DFT results

[r2SCAN] Ag2ZnAsS4 (I-4), Ge substituting for As, 1 in 4 (remark: doubtful: the cells may differ in a second way, such as a distortion that only some of them made, so their differences needn't come from the stated change): density of states within about 0.4 eV of the Fermi level = 0.173 states/eV per atom
[r2SCAN] VIrGe (F-43m) (remark: signs depend on the cell's orientation): piezoelectric strain coefficient (d14) = -9.1 pC/N
[r2SCAN] Fe2RuIr6 (P-1): net magnetic moment = 0.00 μB per atom
[r2SCAN+U] TiTaO4 (P21/c): electron mass (along c) = 0.40 m_e, electron mass (along b) = 0.89 m_e, electron mass (normal to the bc plane) = 13 m_e
[r2SCAN] Mg3SnGe5P6 (Cm): volume = 19.3 Å³ per atom
[r2SCAN] Y10Sn4C3 (I4/mmm): mean interband ε2 from 800 to 2500 nm = 15
[r2SCAN+rVV10 with HSE06 band edges] cubic CsK2Sb, Sm at the K position (remark: further charges may be stable): zero phonon line (hole capture at charge +1) = 1.24 eV, relaxation energy (hole capture at charge +1) = 0.30 eV, mean phonon energy (hole capture at charge +1) = 11 meV, lower bound on the Huang Rhys factor (hole capture at charge +1) = 27.4, classical barrier to nonradiative capture (hole capture at charge +1) = 0.72 eV, emission peak if radiative (hole capture at charge +1) = 0.93 eV
[r2SCAN with HSE06 band edges] TiGe2/InAs(110) Schottky junction (remark: this method failed a lab check: a barrier's change between two contacts on one III–V crystal; this method failed a lab check: a barrier's change between two nitrides or other such compounds on Si or Ge): electron barrier = -0.582 eV, hole barrier = 0.831 eV
[HSE06] WO0.256S1.744 (R3m), randomly mixed alloy: gaps to the conduction edge at other points (near k = (0.17, 0.17, 0)) = 1.71 eV
[rVV10] C52H62Si2 (P-1), at 3 GPa (remark: doubtful: the cell isn't fully relaxed): lowest optical phonon at the zone centre (negative if imaginary) = 26.18 cm⁻¹
[SG4] Si (Ia-3), +3% uniaxial strain along [001], other dimensions held (remark: doubtful: differences from other cells or methods may come from unequal k-meshes, smearings or other settings): lowest optical phonon at the zone centre (negative if imaginary) = 144.0 cm⁻¹
[r2SCAN] WOs2Ir (P2/m): net magnetic moment = 0.00 μB per atom
[r2SCAN] BaMgPt (P4/nmm): unscreened plasma energy of free electrons = 3.19 eV, least unscreened plasma energy over polarisations = 2.41 eV, lowest plasmon = 6.96 eV, plasmonic quality −ε1/ε2 at 633 nm = 0.46, sunlight absorbed by an opaque piece = 43 %, daylight through a 10 nm film = 41 %
[r2SCAN] NbMoCo6 (P-6m2): electrons per atom (filled shells, Nb 4d) = 4.4, band centre from the Fermi level (filled shells, Nb 4d) = -3.28 eV, electrons per atom (filled shells, Mo 4d) = 5.3, band centre from the Fermi level (filled shells, Mo 4d) = -3.42 eV, electrons per atom (filled shells, Co 3d) = 7.9, band centre from the Fermi level (filled shells, Co 3d) = -2.13 eV
[r2SCAN+rVV10] tetragonal Hf2Si(101) on top of orthorhombic AlInN2(110) [wurtzite (10-10)]: shortest distance across = 1.88 Å, interface dipole = -0.10 eV
[r2SCAN] LaVO4 (I41/a): shear modulus = 48 GPa, Young's modulus = 129 GPa
[r2SCAN+U+rVV10] Mo3N2Cl11 (Pca21): calculated band gap = 1.03 eV
[r2SCAN] NiRhCu2 (P4mm): mean Bader basin volume (Ni) = 10.8 Å³, mean Bader basin volume (Rh) = 14.4 Å³, mean Bader basin volume (Cu) = 11.3 Å³
[r2SCAN] Zr4CoPt (P4/mcc), (101)-oriented surface, 4.1 Å film: density of states within about 0.2 eV of the Fermi level = 1.218 states/eV per atom
[PBEsol] HgZnSi2O6 (P3m1): volume = 10.5 Å³ per atom
[r2SCAN] ZnAl5 (Amm2): volume = 15.8 Å³ per atom
[r2SCAN] RbCd2Zn2As3 (P-4m2) (remark: doubtful): volume = 25.1 Å³ per atom
[r2SCAN] Ba2GdTaO6 (C2/m): formation energy = -3.43 eV per atom
[r2SCAN] La2Al3Si2 (C2/m): absorption of a small sphere in water (400 to 700 nm) = 12 μm²/μm³, absorption of a small sphere in water (700 to 1350 nm) = 4.3 μm²/μm³
[r2SCAN] Sc5NiIn4 (P4/mmm) (remark: metallic, and in good metals electrons carry most of the heat): bulk over shear modulus = 1.87, longitudinal sound speed = 4.77 km/s, transverse sound speed = 2.66 km/s, mean sound speed = 2.96 km/s, Debye temperature = 320 K, minimum lattice thermal conductivity = 0.74 W/(m K)
[r2SCAN] SrCaZn (P4/nmm): quadrupole coupling size (Ca) = 0.789 MHz, highest NQR line (Ca) = 0.169 MHz, field gradient Vzz (Zn) = -0.16 ×10²¹ V/m², field gradient's asymmetry (Zn) = 0.00, quadrupole coupling size (Zn) = 0.477 MHz, highest NQR line (Zn) = 0.143 MHz
[HSE06] LaSbO4 (P21/c), N at the O position, site 4e at 0.26 0.56 0.47: transition level above valence band (0/-1) = 2.07 eV, transition level below conduction band (0/-1) = 2.89 eV
[r2SCAN] LaVN3 (P1): strongest Raman line = 952 cm-1, strongest Raman line percent of area = 14, strongest Raman line efficiency = 8200 ×10⁻⁹ per cm per sr, total Raman efficiency = 58000 ×10⁻⁹ per cm per sr, mean electronic permittivity = 10.38
[r2SCAN with spin–orbit coupling] CoNi12Sb3 (P4/mmm): spin magnetisation = 0.24 T
[r2SCAN+rVV10] Sr7LaSi16 (Cmmm): width of the hyperbolic range of photon energy = 0.20 eV, chroma C* = 17, lightness L* = 76, redness a* = 8, yellowness b* = 15, least plasma energy over polarisations = 2.59 eV
[r2SCAN] Nd2O2(O2) (C2/m): mean longitudinal polar phonon = 61 meV
[r2SCAN+U] NiPdV2O8 (P-3m1), at 300 K: lattice thermal conductivity = 11 W/(m K), isotopically pure lattice thermal conductivity = 11 W/(m K), lattice thermal conductivity in 100 nm grains = 6.9 W/(m K), lattice thermal diffusivity = 4.3 mm²/s, isochoric heat capacity = 2.46 MJ/(m³ K), heat capacity weighted anharmonic linewidth percent of frequency = 1.4